Computed values

When Sc4AgAu2Zn (R-3m, rhombohedral) is calculated with DFT (r2SCAN), the occupation n_3d per Zn atom is 9.9 and the Zn 3d-band center vs. EF (occupied states) is -7.41 eV.
When In2Te5 (I4/m) is calculated with HSE12s, the lowest zone-centre optic mode frequency (negative when imaginary) is 46.07 cm^-1.
When a (10-14)-oriented surface of NaAgCl2 (R-3m, rhombohedral) is calculated with DFT (r2SCAN), the surface energy γ is 0.20 J/m2.
We ran r2SCAN+rVV10 on C4H12AuN (P4/nmm, tetragonal) and found that its minimum H–C interatomic distance is 1.09 Å, its minimum N–C interatomic distance is 1.49 Å and its minimum Au–C interatomic distance is 3.59 Å.
We ran DFT (r2SCAN) on orthorhombic ruthenium ditelluride and found that its C44 is 53.5 GPa, its C55 is 85.9 GPa and its C66 is 101 GPa.
When a Ga monovacancy complexed with Sn at the Ga position in β-gallium(III) oxide (C2/m, monoclinic) is calculated with hybrid DFT (HSE06) (remark: Sn_Ga–v_Ga(+2) can rearrange into a lower defect; the host may rearrange around Sn_Ga–v_Ga(+2); Sn_Ga–v_Ga can rearrange into a lower defect), the metastable trap level Et − Ev (+2/+1) is 1.41 eV and the metastable trap depth Ec − Et (+2/+1) is 2.77 eV.
When valence-band holes in Sr6TeSe2S3 (C2/m, monoclinic) is calculated with HSE06 with spin–orbit coupling, the Seebeck coefficient S at T = 600 K and doping concentration 1e+18 cm⁻³ is 559 μV/K, the Seebeck coefficient S at T = 600 K and doping concentration 1e+19 cm⁻³ is 362 μV/K, the Seebeck coefficient S at T = 600 K and doping concentration 1e+20 cm⁻³ is 179 μV/K and the Seebeck coefficient S at T = 600 K and doping concentration 1e+21 cm⁻³ is 46 μV/K.
We ran DFT (r2SCAN) on Ag2WO4 (Pnnm) and found that its heat of formation is -1.41 eV/atom. Experiment gives Ag2WO4 (phase not stated) a formation enthalpy of -221.2 kcal/mol (298 K).
We ran BLYP on cubic CoSe2 (Pa-3) and found that its Co spin magnetic moment ms is 0.97 Bohr magnetons.
We ran r2SCAN+U on hexagonal CsMnF3 (P63/mmc) and found that its occupation n_5p per Cs atom is 6.0, its mean energy of the filled cesium 5p states measured from the valence band edge is -6.69 eV, its occupation n_3d per Mn atom is 5.1, its mean energy of the filled manganese 3d states measured from the valence band edge is -1.62 eV, its occupation n_2p per F atom is 5.8 and its mean energy of the filled fluorine 2p states measured from the valence band edge is -3.62 eV.
We ran DFT (r2SCAN) on TmNiGe (Pnma, orthorhombic) and found that its electric field gradient Vzz at Ni is 3.09 ×10²¹ V/m², its quadrupole asymmetry parameter for nickel is 0.74, its Ni quadrupolar coupling constant CQ (absolute value) is 12.1 MHz, its Ni NQR frequency ν_NQR (highest line) is 6.59 MHz, its electric field gradient Vzz at Ge is 6.70 ×10²¹ V/m² and its quadrupole asymmetry parameter for germanium is 0.28.
When a (11-20)-oriented surface of CsMnInCl6 (P312, trigonal) (9.8 Å thick film) is calculated with vdW-DF2, the largest local spin magnetic moment μ_spin is 4.422 Bohr magnetons.
We ran r2SCAN+U on Mn2Te3O8 (C2/c, monoclinic) and found that its highest phonon frequency ω_max is 764 cm^-1, its maximum ωLO(Γ) is 764 cm^-1, its DOS-weighted average phonon frequency ωav is 324 cm^-1, its TD derived from the average phonon frequency is 622 K, its max. phononic bandgap width is 15 cm^-1 and its vibrational energy at 0 K is 60.3 meV per atom.
When Nb2CTeSe (P3m1, trigonal) is calculated with DFT (r2SCAN), the plasma frequency is 1.9 eV, the vF,rms is 0.37 ×10⁶ m/s, the N_↑(EF) + N_↓(EF) is 0.19 per eV per atom, the total e–ph coupling constant is 0.31, the transport electron-phonon coupling constant is 0.32 and the energy below which phonons contribute 50% of the transport coupling constant λtr is 18 meV.
When C15H14BrMnN2O3S (P-1, triclinic) is calculated with r2SCAN+rVV10, the electron effective mass in a direction tilted 18 degrees from the a axis is 11 m_0 and the electron effective mass m* along a direction tilted 19° from the reciprocal axis b* is 32 m_0.
We ran r2SCAN+rVV10 on NaMnBi (P4/nmm, tetragonal) and found that its heat of formation is -0.34 eV/atom.